DFT results

Compound, Space group, System, Theory, Remark, Result
tetragonal MgSiAs2(110)/tetragonal AgAlS2(110) junction, -, -, r²SCAN+rVV10, -, ideal work of adhesion 1.52 J/m2; minimum film–substrate interatomic distance 2.21 Å; dipole at the interface -0.25 eV
Al7Y12P, "I4/mcm, no. 140", -, r2SCAN, -, average net Bader charge per Y atom 1.40 e; average net Bader charge per Al atom -2.10 e; average net Bader charge per P atom -2.05 e
Zr2N, "I41/amd, no. 141", "(100) surface, slab: large", the study of adsorption in BEEF-vdW (on RPBE's structures), -, Bayesian error estimate σ for the adsorption energy of hydrogen (BEEF-vdW) 0.15 eV
C16H15N3O2, "P-1, no. 2", -, r²SCAN+rVV10, -, calculated Eg^dir 2.22 eV
Ta2CN, "P-6m2, no. 187", "neutral boron at an interstitial site, 32-atom cell, μi = μi(pure element)", PBEsol, -, ΔEf -1.8 eV
ZrAsTe, "Immm, no. 71", -, r2SCAN, -, EFG Vzz (Zr) -4.74 ×10²¹ V/m²; electric field gradient asymmetry η at the zirconium nucleus 0.96; Zr quadrupolar coupling magnitude 20.2 MHz; Zr NQR frequency ν_NQR (highest line) 5.37 MHz; EFG Vzz (As) 20.6 ×10²¹ V/m²; electric field gradient asymmetry η at the arsenic nucleus 0.17
YAuGa3, I4mm, -, r2SCAN, -, imaginary part of the interband dielectric function at 3 eV 19; imaginary part of the interband dielectric function at 5 eV 7.4
VSi, "P213, no. 198", -, PBEsol+DMFT, -, largest long-lived d-shell local moment in the paramagnetic state 0.174 μB; highest instantaneous on-site magnetic moment of the d electrons 1.870 μB; quasiparticle mass renormalization 1.251
trigonal MgCl2(0001)/rhombohedral InSe(0001) junction, -, -, r²SCAN+rVV10, -, ideal work of separation (W_sep) 0.178 J/m2; shortest distance across the interface 3.56 Å; interfacial dipole energy -0.0548 eV
Nb3InO9, "P21, no. 4", -, HSE06, -, calculated band-gap energy 4.3 eV
TbOs2Si2, I4/mmm, -, r2SCAN, -, unscreened free-carrier plasma energy ħω_p 4.84 eV; lowest unscreened intraband plasma energy over electric-field directions 4.36 eV; lowest plasmon frequency 20.88 eV; solar absorptance of an opaque sample 47 %; visible transmittance T_vis at a film thickness of 10 nm 44 %; bandwidth of hyperbolic dispersion 0.00 eV
HgZn5S4Te2, R3, -, PBEsol, -, hole eff. mass (directional harmonic avg.) 0.262 m_0; GH 26.58 GPa; E_Hill 69.98 GPa; C11 101.3 GPa; C12 47.84 GPa
Ta2Hf2C3, "C2/m, no. 12", "(100) surface, a half layer of C termination above HfTa", r2SCAN, -, tensile surface stress τ averaged over in-plane directions 2.4 N/m
zircon (ZrSiO4), -, O 1s XPS peak, HSE06, -, binding energy relative to the valence band maximum 527.03 eV
ordered Ta0.5Nb0.5Co2Al3, "I4/mmm, no. 139", ε_biax = +1% in the (100) plane, r2SCAN, without LO-TO splitting, highest phonon wavenumber at q = 0 (without LO–TO splitting) 398 1/cm
SnZn7La2, "P-4m2, no. 115", -, r2SCAN, -, 5d orbital population per La atom (occupied states) 2.8; occupied La 5d band centre relative to EF -1.86 eV; 4f orbital population per La atom (occupied states) 0.2; occupied La 4f band centre relative to EF -1.42 eV; 3d orbital population per Zn atom (occupied states) 10; occupied Zn 3d band centre relative to EF -7.34 eV
Cr2O(PO4), C2/c, -, r²SCAN+U, -, 3d orbital population per Cr atom (occupied states) 4.2; occupied Cr 3d band center relative to the valence band maximum -3.01 eV; 3p orbital population per P atom (occupied states) 1.0; occupied P 3p band center relative to the valence band maximum -8.28 eV; 2p orbital population per O atom (occupied states) 5.1; occupied O 2p band center relative to the valence band maximum -5.76 eV
Sc6Li2Sb3Te6, "C2/m, no. 12", -, r2SCAN, -, enthalpy of formation -1.3 eV/atom
InScMgSe3, "Cmcm, no. 63", -, r²SCAN+rVV10, -, electron effective mass m* 0.81 m_0
MnNaCs2O4, "P21/m, no. 11", -, r²SCAN+U, -, spontaneous magnetization 0.15 T
ErPt2 on Si(110), -, -, r²SCAN with HSE06 band edges, this method failed its lab check; 4f levels left out, n-type SBH 0.59 eV; p-type SBH 0.53 eV
ordered BeSe0.5S0.5, "I-42d, no. 122", -, r2SCAN, signs depend on the cell's orientation, piezoelectric strain constant d14 3.2 pC/N; piezoelectric strain constant d36 3.2 pC/N
Co7Ti2, "Fmmm, no. 69", -, r2SCAN, -, calculated band-gap energy 0.0 eV
Zn5Cu2Ba, "Immm, no. 71", -, r2SCAN, -, PDOS(EF) of barium 5d orbitals per eV per atom of Ba 1.00; PDOS(EF) of copper 3d orbitals per eV per atom of Cu 0.071; PDOS(EF) of zinc 3d orbitals per eV per atom of Zn 0.007
CuCa2F8, "C2/m, no. 12", -, SevenNet-l3i5 (machine-learned potential), -, GH 18.38 GPa; E_Hill 50.27 GPa; Poisson's ratio (Voigt–Reuss–Hill average) 0.367; longitudinal sound velocity vl (polycrystalline) 5.166 km/s; transverse acoustic velocity vT in polycrystalline form 2.365 km/s; Debye temperature ΘD from the average sound velocity 332.6 K
CuNiZr, "I4mm, no. 107", -, r2SCAN, -, real part ε1 of the complex permittivity for 633 nm light 18; dielectric loss factor ε″ at 633 nm wavelength 23
CuIr4Sc5, "P4/mmm, no. 123", -, r2SCAN, -, EFG Vzz (Cu) 0.54 ×10²¹ V/m²; electric field gradient asymmetry η at the copper nucleus 0.00; Cu quadrupolar coupling magnitude 2.86 MHz; Cu NQR frequency ν_NQR (highest line) 1.43 MHz
CaTi(BO3)2, R-3, -, r²SCAN+U+rVV10, -, modulus of rigidity (G) 67 GPa; elastic modulus 174 GPa
ZnCu2Ta, "P4/mmm, no. 123", -, r2SCAN, -, "CIELAB lightness L* 72; CIELAB a* 12; CIELAB b* 8; CIE 1976 a,b chroma 15"
Cd2CuRb3Cl9, "C2/m, no. 12", -, r²SCAN+U+rVV10, -, total magnetic moment per atom 0.0 μ_B/atom
Ga2CuPdSc4, "R-3m, no. 166", -, r2SCAN, -, ⟨V_Bader⟩(Sc) 11.6 Å^3; ⟨V_Bader⟩(Pd) 26.1 Å^3; ⟨V_Bader⟩(Cu) 21.9 Å^3; ⟨V_Bader⟩(Ga) 25.4 Å^3
metavariscite-type InPO4·2H2O, -, 300 K, r2SCAN, -, v_median of heat-carrying phonons 2.8 km/s